{"formula": "Cs3Mg2Cl7", "sg": "I4/mmm", "xc": "r2SCAN", "ΔHf [eV/atom]": -2.27}
{"formula": "W5Mo3", "sg": "P-4m2", "xc": "WC", "ΔHf [eV/atom]": 0.10}
{"formula": "V2GaC", "sg": "P63/mmc", "xc": "r2SCAN", "ΔHf [eV/atom]": -0.59}
{"formula": "Ti5MoGa3", "sg": "P63/mcm", "xc": "r2SCAN", "ΔHf [eV/atom]": -0.43}
{"formula": "MoRhPd2", "sg": "R3m", "xc": "r2SCAN", "ΔHf [eV/atom]": -0.06}
{"formula": "HgCdSTe", "sg": "R3m", "xc": "revTPSS", "ΔHf [eV/atom]": -0.21}
{"formula": "TiFeAl2", "sg": "P4/mmm", "xc": "r2SCAN", "ΔHf [eV/atom]": -0.32}
{"formula": "orthorhombic Ba2SiO4", "xc": "HSE06", "remark": "doubtful: it includes the strain energy of another functional's geometry", "ΔHf [eV/atom]": -3.09, "observed": "formation enthalpy = -2284.9 kJ/mol, or -3.383 eV/atom (298 K)"}
{"formula": "LaYSiSe", "sg": "R3m", "xc": "WC", "remark": "doubtful: it includes the strain energy of another functional's geometry", "ΔHf [eV/atom]": -1.33}
{"formula": "KSbO3", "sg": "R-3", "xc": "rev-vdW-DF2", "ΔHf [eV/atom]": -1.71}
{"formula": "Sc2HfInC", "sg": "P4/mmm", "xc": "r2SCAN", "ΔHf [eV/atom]": -0.73}
{"formula": "(O2)SnF5", "sg": "C2", "xc": "r2SCAN+rVV10", "ΔHf [eV/atom]": -1.73}
{"formula": "K6Au2ICl3", "sg": "C2/m", "xc": "r2SCAN+rVV10", "ΔHf [eV/atom]": -1.46}
{"formula": "thortveitite (Sc2Si2O7)", "case": "spin polarisation off", "xc": "r2SCAN", "ΔHf [eV/atom]": -3.44}
{"formula": "Na4F", "sg": "R-3m", "xc": "r2SCAN", "ΔHf [eV/atom]": -1.12}
{"formula": "LaRh2Al5", "sg": "Immm", "xc": "r2SCAN", "ΔHf [eV/atom]": -0.83}
{"formula": "Li2C2N2SeS", "sg": "P1", "case": "P1 order with 67% unlike pairs", "xc": "PBEsol", "ΔHf [eV/atom]": -0.28}
{"formula": "Ti7AlN2", "sg": "Fm-3m", "xc": "r2SCAN", "ΔHf [eV/atom]": -0.95}
{"formula": "Cu2MnGeSe4", "sg": "Pmn21", "xc": "r2SCAN", "ΔHf [eV/atom]": -0.45}
{"formula": "BaHfSb2O8", "sg": "P-3m1", "xc": "PBEsol", "ΔHf [eV/atom]": -2.12}
{"formula": "SrAuIn4", "sg": "Cmcm", "xc": "r2SCAN", "ΔHf [eV/atom]": -0.47}
{"formula": "AgF", "sg": "P63/mmc", "xc": "r2SCAN", "ΔHf [eV/atom]": -1.16, "observed": "AgF (NaCl type, Fm-3m): formation enthalpy = -48.5 kcal/mol (298 K)"}
{"formula": "BiScTe3", "sg": "R3m", "xc": "HSE06+D3", "ΔHf [eV/atom]": -0.83}
{"formula": "Zr3S5Se", "sg": "Cm", "xc": "rVV10", "ΔHf [eV/atom]": -1.64}
{"formula": "Rb2HfO3", "sg": "Cmcm", "xc": "r2SCAN0", "ΔHf [eV/atom]": -2.70}
{"formula": "CdSnAsP", "sg": "I212121", "xc": "r2SCAN", "ΔHf [eV/atom]": -0.18}
{"formula": "LaMoN3", "sg": "P21/m", "xc": "r2SCAN", "ΔHf [eV/atom]": -1.07}
{"formula": "HfZrCu2SnSiP2", "sg": "P-4m2", "case": "superlattice with a 2 + 2 repeat", "xc": "r2SCAN", "ΔHf [eV/atom]": -0.60}
{"formula": "LiMgAl3P4", "sg": "Pmn21", "xc": "r2SCAN", "ΔHf [eV/atom]": -0.73}
{"formula": "K2Pt(NO2)4Br2", "sg": "P21/c", "xc": "r2SCAN", "ΔHf [eV/atom]": -0.72}
{"formula": "NbNi5", "sg": "P-62m", "xc": "PBEsol", "ΔHf [eV/atom]": -0.20}
{"formula": "Fe2RhPt", "sg": "P4/mmm", "xc": "r2SCAN", "ΔHf [eV/atom]": -0.26}